Ti₅Ir₄Cu [P4/mmm]
functional: r2SCAN
calculated VBM–CBM gap: 0.00 eV